First-principles data

PBE gives monoclinic Ca₃FeBSi₂ (space group C2/m, #12) a magnetic moment of 0.00 μB per formula unit.

r2SCAN+rVV10 predicts that orthorhombic PO₂ (space group Pmn2₁, #31) has a magnetic moment of 0.00 μB per formula unit.

r2SCAN+rVV10 gives monoclinic vanadium ditelluride (space group C2/m, #12) (remark: the magnetic order is undecided) a magnetic moment of 1.30 μB per formula unit.

r2SCAN+U predicts that orthorhombic BaGd₂NiO₅ (space group Immm, #71) has a magnetic moment of 0.00 μB per formula unit.

HSEsol gives hexagonal YbAgGe (space group P6̄2m, #189) a magnetic moment of 0.00 μB per formula unit.

HSE06 gives BaTiMnP2O (space group Pmmm) (remark: another spin order may be lower) a magnetic moment of 4.72 μB per formula unit.

r2SCAN+SOC gives HfVS2Se2 (space group C2/m) (remark: another spin order may be lower) a magnetic moment of 1.07 μB per formula unit.

r²SCAN predicts that monoclinic LuSbO₄ (space group C2/c, #15) has a magnetic moment of 0.00 μB per formula unit.

r²SCAN predicts that rhombohedral CaNi₄O₈ (space group R3̄m, #166) (remark: other calculations of this phase find no net moment) has a magnetic moment of 1.99 μB per formula unit.

PBE predicts that rhombohedral Li₅Zn₂Al (space group R3̄m, #166) has a magnetic moment of 0.00 μB per formula unit.

r²SCAN gives orthorhombic CsRbO (space group Pmn2₁, #31) a magnetic moment of 0.00 μB per formula unit.

r²SCAN gives Ca3Sc8ThO16 (space group Pm) a magnetic moment of 0.00 μB per formula unit.

r²SCAN predicts that tetragonal AlOsO₄ (space group P4̄2₁m, #113) has a magnetic moment of 0.00 μB per formula unit.

r2SCAN+rVV10 gives double perovskite Ba₂ScSbO₆ a magnetic moment of 0.00 μB per formula unit.

r²SCAN predicts that monoclinic Eu₂YbCoC₄ (space group C2/m, #12) has a magnetic moment of 0.00 μB per formula unit.

r²SCAN gives SnTa2O6 (space group R3m) a magnetic moment of 0.00 μB per formula unit.

r2SCAN+U predicts that CoTiO3 (space group R-3) has a magnetic moment of 0.00 μB per formula unit.

r2SCAN+U predicts that BaBiPuO6 (space group P-31c) has a magnetic moment of 0.00 μB per formula unit.

r²SCAN predicts that SrInGa (space group P-6m2) has a magnetic moment of 0.00 μB per formula unit.

vdW-DF2 predicts that tetragonal europium vanadate (space group I4₁/amd, #141) has a magnetic moment of 6.0 μB per formula unit.

r2SCAN+rVV10 gives LiSrBi (space group P63/mmc) a magnetic moment of 0.00 μB per formula unit.

r²SCAN predicts that cubic RbCa₂Tl (space group Fm3̄m, #225) has a magnetic moment of 0.00 μB per formula unit.

PBEsol gives D019 Mn₃Ge a magnetic moment of 4.38 μB per formula unit.

rev-vdW-DF2 gives InTaS2 (space group P63/mmc) a magnetic moment of 0.00 μB per formula unit.